{"formula": "Sc3TiIr4", "sg": "#123", "xc": "r2SCAN", "Drude plasma frequency [eV]": 4.39, "root-mean-square Fermi velocity [×10⁵ m/s]": 5.52, "product of resistivity and mean free path [×10⁻¹⁶ Ω m²]": 15.1, "ħω_p,min [eV]": 2.88, "largest principal plasma frequency [eV]": 6.41, "resistivity–mean free path product along the best axis [×10⁻¹⁶ Ω m²]": 7.31}
{"formula": "Sr2MgAg2Zn", "sg": "#72", "xc": "r2SCAN", "Drude plasma frequency [eV]": 4.27, "root-mean-square Fermi velocity [×10⁵ m/s]": 5.84, "product of resistivity and mean free path [×10⁻¹⁶ Ω m²]": 17.4, "ħω_p,min [eV]": 2.80, "largest principal plasma frequency [eV]": 5.04, "resistivity–mean free path product along the best axis [×10⁻¹⁶ Ω m²]": 13.1}
{"formula": "Ta4Nb2Sn3C3", "sg": "#15", "xc": "r2SCAN", "Drude plasma frequency [eV]": 4.96, "root-mean-square Fermi velocity [×10⁵ m/s]": 6.37, "product of resistivity and mean free path [×10⁻¹⁶ Ω m²]": 13.5, "ħω_p,min [eV]": 3.56, "largest principal plasma frequency [eV]": 5.54, "resistivity–mean free path product along the best axis [×10⁻¹⁶ Ω m²]": 11.1}
{"formula": "Cr2RuN", "sg": "R3m", "xc": "r2SCAN", "Drude plasma frequency [eV]": 3.01, "root-mean-square Fermi velocity [×10⁵ m/s]": 2.47, "product of resistivity and mean free path [×10⁻¹⁶ Ω m²]": 14.9, "ħω_p,min [eV]": 2.25, "largest principal plasma frequency [eV]": 3.32, "resistivity–mean free path product along the best axis [×10⁻¹⁶ Ω m²]": 12.5}
{"formula": "Pd2Au5Zn5", "sg": "C2/m", "xc": "r2SCAN", "Drude plasma frequency [eV]": 6.28, "root-mean-square Fermi velocity [×10⁵ m/s]": 8.93, "product of resistivity and mean free path [×10⁻¹⁶ Ω m²]": 12.0, "ħω_p,min [eV]": 5.97, "largest principal plasma frequency [eV]": 6.62, "resistivity–mean free path product along the best axis [×10⁻¹⁶ Ω m²]": 11.4}
{"formula": "HfRhIn5", "sg": "#123", "xc": "r2SCAN", "Drude plasma frequency [eV]": 5.01, "root-mean-square Fermi velocity [×10⁵ m/s]": 7.60, "product of resistivity and mean free path [×10⁻¹⁶ Ω m²]": 15.4, "ħω_p,min [eV]": 3.73, "largest principal plasma frequency [eV]": 5.54, "resistivity–mean free path product along the best axis [×10⁻¹⁶ Ω m²]": 12.7}
{"formula": "IrGaGe", "sg": "#216", "xc": "r2SCAN", "Drude plasma frequency [eV]": 7.11, "root-mean-square Fermi velocity [×10⁵ m/s]": 7.66, "product of resistivity and mean free path [×10⁻¹⁶ Ω m²]": 7.86}
{"formula": "Zr3Ga4", "sg": "Cmcm", "xc": "r2SCAN", "Drude plasma frequency [eV]": 3.24, "root-mean-square Fermi velocity [×10⁵ m/s]": 3.94, "product of resistivity and mean free path [×10⁻¹⁶ Ω m²]": 19.4, "ħω_p,min [eV]": 3.16, "largest principal plasma frequency [eV]": 3.38, "resistivity–mean free path product along the best axis [×10⁻¹⁶ Ω m²]": 17.7}
{"formula": "La2Rh4PtB4", "sg": "#69", "xc": "r2SCAN", "Drude plasma frequency [eV]": 2.82, "root-mean-square Fermi velocity [×10⁵ m/s]": 3.22, "product of resistivity and mean free path [×10⁻¹⁶ Ω m²]": 21.4, "ħω_p,min [eV]": 2.36, "largest principal plasma frequency [eV]": 3.50, "resistivity–mean free path product along the best axis [×10⁻¹⁶ Ω m²]": 15.9}
{"formula": "LaY3Ga4", "sg": "#123", "xc": "r2SCAN", "Drude plasma frequency [eV]": 4.03, "root-mean-square Fermi velocity [×10⁵ m/s]": 5.85, "product of resistivity and mean free path [×10⁻¹⁶ Ω m²]": 19.5, "ħω_p,min [eV]": 3.73, "largest principal plasma frequency [eV]": 4.18, "resistivity–mean free path product along the best axis [×10⁻¹⁶ Ω m²]": 18.8}
{"formula": "Li8Zn2Ge3", "sg": "#167", "xc": "r2SCAN", "Drude plasma frequency [eV]": 2.54, "root-mean-square Fermi velocity [×10⁵ m/s]": 6.12, "product of resistivity and mean free path [×10⁻¹⁶ Ω m²]": 49.1, "ħω_p,min [eV]": 1.31, "largest principal plasma frequency [eV]": 2.97, "resistivity–mean free path product along the best axis [×10⁻¹⁶ Ω m²]": 36.6}
{"formula": "La2Cu2AsO2S", "sg": "P4mm", "xc": "r2SCAN", "Drude plasma frequency [eV]": 2.53, "root-mean-square Fermi velocity [×10⁵ m/s]": 4.71, "product of resistivity and mean free path [×10⁻¹⁶ Ω m²]": 36.6, "ħω_p,min [eV]": 0.31, "largest principal plasma frequency [eV]": 3.09, "resistivity–mean free path product along the best axis [×10⁻¹⁶ Ω m²]": 24.6}
{"formula": "Ni3InGa2", "sg": "#191", "xc": "r2SCAN", "Drude plasma frequency [eV]": 5.43, "root-mean-square Fermi velocity [×10⁵ m/s]": 6.11, "product of resistivity and mean free path [×10⁻¹⁶ Ω m²]": 11.6, "ħω_p,min [eV]": 3.24, "largest principal plasma frequency [eV]": 8.21, "resistivity–mean free path product along the best axis [×10⁻¹⁶ Ω m²]": 5.75}
{"formula": "Mg2Ag5Zn2", "sg": "#187", "xc": "r2SCAN", "Drude plasma frequency [eV]": 7.79, "root-mean-square Fermi velocity [×10⁵ m/s]": 12.1, "product of resistivity and mean free path [×10⁻¹⁶ Ω m²]": 10.2, "ħω_p,min [eV]": 6.95, "largest principal plasma frequency [eV]": 8.18, "resistivity–mean free path product along the best axis [×10⁻¹⁶ Ω m²]": 9.42}
{"formula": "Cu8Au2Ge", "sg": "#12", "xc": "r2SCAN", "Drude plasma frequency [eV]": 5.71, "root-mean-square Fermi velocity [×10⁵ m/s]": 7.41, "product of resistivity and mean free path [×10⁻¹⁶ Ω m²]": 11.9, "ħω_p,min [eV]": 4.94, "largest principal plasma frequency [eV]": 6.46, "resistivity–mean free path product along the best axis [×10⁻¹⁶ Ω m²]": 9.62}
{"formula": "Ba3Cu2Si4", "sg": "#12", "xc": "r2SCAN", "Drude plasma frequency [eV]": 2.76, "root-mean-square Fermi velocity [×10⁵ m/s]": 3.31, "product of resistivity and mean free path [×10⁻¹⁶ Ω m²]": 25.7, "ħω_p,min [eV]": 1.66, "largest principal plasma frequency [eV]": 3.54, "resistivity–mean free path product along the best axis [×10⁻¹⁶ Ω m²]": 19.2}